GGA-PBEsol gives Ba₂Zn (space group I4/mmm, no. 139) a volume of the conventional unit cell (Z = 2) of 241.0 Å³. revPBE+D3(BJ) predicts that In₂AlAs₃ (space group P3m1, no. 156) has a volume of the unit cell (Z = 1) of 156.4 Å³.